Q: What does DFT-r2SCAN give for Al4EuNiSi2 (P4/mmm)?
A: The net magnetic moment μ is 0.86 μB/atom.

Task: estimate the TM result for B6Sc2Ti (P6/mmm).
Answer: cell volume per atom 9.4 A^3/atom

Q: What does DFT-r2SCAN give for Cu2MgPt3 (Cmmm)?
A: The Fermi-level DOS projected onto Pt 5d orbitals (per eV per Pt atom) is 0.37 and the Fermi-level DOS projected onto Cu 3d orbitals (per eV per Cu atom) is 0.25.

Q: What does r²SCAN+rVV10 give for Cs2KTaTe4 (I-42m)?
A: The Bader volume averaged over Cs sites is 40.2 Å³, the Bader volume averaged over K sites is 24.9 Å³, the Bader volume averaged over Ta sites is 19.1 Å³ and the Bader volume averaged over Te sites is 56.2 Å³.

Task: estimate the DFT-r2SCAN result for GaPdRuZn (Pmmm).
Answer: distance between the nearest palladium and zinc atoms 2.59 Å and distance between the nearest ruthenium and gallium atoms 2.59 Å

Task: estimate the DFT-HSE06 result for Br8Ga2In (C2/m).
Answer: calculated smallest direct band-gap energy E_g,dir 0.97 eV

Task: estimate the r²SCAN+rVV10 result for CdClF2H (P21/m).
Answer: cell volume per atom 12.3 A^3/atom

Task: estimate the DFT-r2SCAN result for substitutional B on the Si site at the C49-TiSi2(021)/Si(110) interface (at a coverage of 1.19 × 10¹⁴ atoms cm⁻²) (remark: the contact is strongly strained; an idealized interface; this method failed its lab check).
Answer: substitutional impurity energy in the bulk of the silicon, referenced to the principal interfacial site 0.88 eV, energy on the substitutional site in the fifth atomic layer of Si relative to the main interface site 0.68 eV, energy at the substitutional site in the third Si atomic layer relative to the main interface site 0.37 eV, E_rel (substitutional, Si atomic layer 2, main interface site = 0) 0.00 eV, relative energy E_rel on a lattice site in the 1st atomic plane of Si (main interface site taken as zero) 0.15 eV and ΔE (Si-substitutional, 4th atomic layer of C49-TiSi2, vs. main interface site) 0.23 eV

Q: What does r²SCAN+rVV10 give for As2Sr4Te (Fd-3m)?
A: The ratio of bulk to shear moduli (K/G) is 5.03, the longitudinal elastic wave velocity (v_l) is 3.27 km/s, the shear sound velocity is 1.30 km/s, the mean sound velocity v_m is 1.47 km/s, the θ_Debye is 127 K and the minimum lattice contribution to the thermal conductivity is 0.27 W m⁻¹ K⁻¹.

Q: What does DFT-r2SCAN give for Mg3SSe2 (Immm) (at p = 10 GPa)?
A: The lowest ω_opt(Γ) (< 0 if imaginary) is 130.7 1/cm, the κ_l,avg (300 K) is 16.52 W m⁻¹ K⁻¹ and the mean κ_lat of the monoisotopic crystal at T = 300 K is 17.21 W m⁻¹ K⁻¹.

Q: What does DFT-HSE06 give for AsCa3N (Pm-3m)?
A: The calculated smallest direct band-gap energy E_g,dir is 1.50 eV and the bandgap calculated with spin–orbit coupling (SOC) is 1.46 eV.

Q: What does DFT-r2SCAN give for the LiO8W2Y(0 1 0) surface (P2/c) (4 O termination above Y)?
A: The direction-averaged surface stress (tensile positive) is 0.4 N/m.

Q: What does DFT-HSE06 give for BaYNiO4 (I4mm)?
A: The calculated bandgap E_g for a single spin orientation is 3.06 eV.

Q: What does DFT-r2SCAN give for AgPd2Te2 (C2/m)?
A: The electron occupation of the 5p subshell per tellurium atom is 4.2 and the centre of gravity of the occupied Te 5p states with respect to the Fermi energy is -3.69 eV.

Q: What does DFT-r2SCAN give for NiPt2V (Pmmn)?
A: The electron occupation of the 3d subshell per vanadium atom is 3.8, the centre of gravity of the occupied V 3d states with respect to the Fermi energy is -2.56 eV, the electron occupation of the 3d subshell per nickel atom is 8.8, the centre of gravity of the occupied Ni 3d states with respect to the Fermi energy is -1.74 eV, the electron occupation of the 5d subshell per platinum atom is 8.9 and the centre of gravity of the occupied Pt 5d states with respect to the Fermi energy is -4.26 eV.

Q: What does DFT-r2SCAN give for CuInHfS4 (Imma)?
A: The electron occupation of the 3p subshell per sulfur atom is 4.7 and the VBM-referenced center of mass of the occupied S 3p partial DOS is -3.26 eV.

Task: estimate the DFT-r2SCAN result for CoNiSn2 (P2/m).
Answer: N(E_F) with SOC 0.45 per eV per atom

Q: What does DFT-PBEsol give for AgAs2In3Se2 (P-4m2)?
A: The formation enthalpy is -0.28 eV atom⁻¹.

Q: What does DFT-HSE06 give for InGa2AlAs4 (P-42m)?
A: The Debye temperature Θ_D from the average sound velocity is 330.4 K.

Q: What does r²SCAN+U give for As4Mg3Mn3O16 (P21/c)?
A: The electron effective mass along an axis tilted 28 degrees from [101] is 0.43 mₑ, the electron m* (∥ b) is 0.44 mₑ and the electron effective mass along an axis tilted 8 degrees from [10−1] is 0.46 mₑ.

Task: estimate the r²SCAN+rVV10 with HSE06 band edges result for a vacant tellurium site in Al2SiTe (I-42d).
Answer: (+1/+2) double donor level above the valence band 0.59 eV, (+1/+2) double donor level below the conduction band 0.99 eV, (0/+1) donor level above the valence band 0.60 eV and (0/+1) donor level below the conduction band 0.98 eV

Task: estimate the r²SCAN+rVV10 with HSE06 band edges result for the cubic CdTe(110)/orthorhombic Ba2ZnAs2(010) heterojunction.
Answer: valence band offset ΔE_v (positive if lower in the substrate) -0.747 eV and conduction band offset ΔE_c (positive if lower in the substrate) -0.572 eV

Task: estimate the DFT-r2SCAN result for RhAu2In2Bi2 (C2/m).
Answer: K_0 83 GPa

Q: What does DFT-r2SCAN give for Na6P4W (P63mc)?
A: The Raman shift of the strongest line is 165 1/cm, the area % of the strongest Raman peak is 23, the scattering efficiency per unit path length and solid angle of the strongest Raman peak is 780 ×10⁻⁹ per cm per sr, the differential Raman cross section per unit volume summed over all lines is 3400 ×10⁻⁹ per cm per sr and the mean optical dielectric constant is 5.68.

Q: What does r²SCAN+rVV10 give for Br2MgMnS4Sb2 (C2/m)?
A: The electron occupation of the 3d subshell per manganese atom is 5.3, the VBM-referenced center of mass of the occupied Mn 3d partial DOS is -2.68 eV, the electron occupation of the 5s subshell per antimony atom is 1.9, the VBM-referenced center of mass of the occupied Sb 5s partial DOS is -8.32 eV, the electron occupation of the 5p subshell per antimony atom is 2.3 and the electron occupation of the 3p subshell per sulfur atom is 4.8.

Q: What does DFT-r2SCAN give for La2Pd4ScSi3 (P-4m2)?
A: The spectral width of the indefinite-permittivity range is 0.00 eV and the absorptive part ε_2 of the interband dielectric function averaged from 800 to 2500 nm is 33.

Task: estimate the DFT-r2SCAN result for AuPd2Ti (Pmmn).
Answer: Re(ε) at 633 nm 2.3 and imaginary dielectric function ε_2(633 nm) 30

Q: What does DFT-r2SCAN give for AlBV (Cmcm)?
A: The shear elastic modulus is 147 GPa and the E is 347 GPa.

Task: estimate the PBE+U result for F5Mo (C2/m) (remark: it relaxed far from the starting structure).
Answer: net magnetic moment μ 0.00 μB/atom

Q: What does DFT-r2SCAN give for Sr2Zn4Ga3Ge (P-4m2)?
A: The unscreened Drude plasma energy is 5.45 eV, the lowest bare plasma energy over all polarisations is 4.10 eV, the lowest plasmon energy ħω_pl is 12.45 eV, the plasmonic figure of merit −ε′/ε″ at 633 nm is 0.10, the α_s (opaque sample) is 36 % and the fraction of daylight transmitted by a 10-nm-thick film is 27 %.

Q: What does optB88-vdW give for Ba2Bi5Ga (I4mm)?
A: The electronic DOS in a window of about ±0.4 eV centered on the Fermi energy is 0.529 states/eV per atom.

Q: What does DFT-r2SCAN give for Ag2CaSr (Pmma)?
A: The elastic constant C44 is 15.3 GPa, the elastic constant C55 is 20.4 GPa and the elastic constant C66 is 19.6 GPa.